{"formula": "Mo2O3", "case": "(10-11) film, about 10 Å thick", "xc": "GGA-PBEsol", "E_vac − EF [eV]": 3.97}
{"formula": "PbHfS3", "sg": "Pnma", "xc": "r²SCAN", "effective LO phonon energy ħω_LO [meV]": 27}
{"formula": "SrPt2Bi2", "sg": "P21/m", "xc": "r2SCAN+rVV10", "average volume of strontium atoms by Bader partitioning [Å^3]": 20.1, "average volume of platinum atoms by Bader partitioning [Å^3]": 26.9, "average volume of bismuth atoms by Bader partitioning [Å^3]": 26.0}
{"formula": "1L-GaSe supported on Td-MoTe2", "xc": "r2SCAN+rVV10", "unrelaxed work of adhesion [J m⁻²]": 0.229, "interfacial spacing [Å]": 3.554, "work function Φ of the contact [eV]": 4.555, "change in E_vac after adding the 2D layer [eV]": 0.008}